HfTiAu2 (P4mm) by PBEsol => cell volume 70.57 Å³, number of formula units Z 1
Si4C12ClF15 (P3) by r2SCAN+rVV10 => unit cell volume 867.8 Å³, number of atoms in the cell 64
ZrTiSe4 (P2/m) by HSE06+D3(BJ) => volume of the unit cell 132.1 Å³, number of formula units Z 1, volume per atom 22.02 Å³
Sc2Zr3In10Pb5 (F222) by r2SCAN => cell volume V (Z = 4) 1909 Å³
zinc-blende ScN by SevenNet-0 (machine-learned potential) => cell volume V 117.5 Å³, number of formula units Z 4
Hf2ZrN (Cmmm) by HISS => cell volume V 141.3 Å³, number of formula units Z 2
KInSe2 (I-42d) by PBEsol => cell volume V (16 atoms) 520.6 Å³
YRu (P63/mmc) by vdW-DF3-opt1 => cell volume V 89.87 Å³, number of formula units Z 2
Ge3Bi2Te6 (R3m) by rVV10 => unit cell volume (hexagonal axes) 1069 Å³, number of atoms in the cell 33
SrAl2O(BO3)2 (R32) by r2SCAN => unit-cell volume (hexagonal axes) 501.8 Å³, number of atoms in the cell 36
Ni2RhIr2 (Cmcm) by r2SCAN => unit-cell volume (Z = 4) 256.8 Å³, volume per atom 12.84 Å³
Cs2LuScO4 (P-3m1) by r2SCAN => cell volume V (8 atoms) 135.6 Å³
Ni3Au2Zn3 (P-4m2) by r2SCAN => unit cell volume 106.0 Å³, number of atoms in the cell 8, volume per atom 13.25 Å³
MgHf4N5 (I4/m) by r2SCAN => cell volume V (20 atoms) 226.4 Å³
BiSb (I4mm) by r2SCAN+rVV10 => cell volume V 130.5 Å³, number of atoms in the cell 4
TbCu4Ag (F-43m) by r2SCAN => volume of the unit cell (Z = 4) 355.4 Å³, volume per atom 14.81 Å³
LiMg2IO6 (R3) by r2SCAN => unit cell volume (hexagonal axes) 321.9 Å³, number of atoms in the cell 30, volume per atom 10.73 Å³
Zr2NbSn (P4/mmm) by r2SCAN => unit cell volume 84.80 Å³, number of atoms in the cell 4
Ru6In5Sn (Cmmm) by MACE-MPA-0 (machine-learned potential) => cell volume 406.7 Å³, number of formula units Z 2
Al3B2P3N2 (R3m) by r2SCAN => unit cell volume (hexagonal axes, Z = 3) 403.5 Å³
PbSn (Pmna) by LDA => volume of the conventional unit cell (Z = 4) 280.4 Å³, volume per atom 35.05 Å³
SiO2 (P1) by Tersoff (force field) => volume of the unit cell 223.8 Å³, number of atoms in the cell 12
Ag2MgGeTe4 (I-42m) by r2SCAN+rVV10 => cell volume V 503.2 Å³, number of formula units Z 2
Sc4SnN2Se (P-6m2) by r2SCAN => unit cell volume 129.5 Å³, number of atoms in the cell 8
rock-salt NbC (Fm-3m) by r2SCAN => volume of the conventional unit cell 91.57 Å³, number of atoms in the cell 8
Ce4MnFe3Si4 (P-4m2) by PBEsol => unit cell volume (12 atoms) 210.8 Å³
KSeS7 (Cm) by LDA => unit-cell volume 443.2 Å³, number of formula units Z 2
Na3VO4 (I-42m) by r2SCAN => cell volume (16 atoms) 235.5 Å³, volume per atom 14.72 Å³
GaInBi2 (R3m) by PBEsol => unit-cell volume (hexagonal axes) 417.9 Å³, number of atoms in the cell 12, volume per atom 34.82 Å³
HfSnS3O (Cm) by r2SCAN => cell volume V 500.7 Å³, number of atoms in the cell 24
V2Rh3 (I4/mmm) by PBEsol => volume of the unit cell 133.0 Å³, number of formula units Z 2
Na3OsN2 (P21/c) by r2SCAN => unit cell volume 404.9 Å³, number of formula units Z 4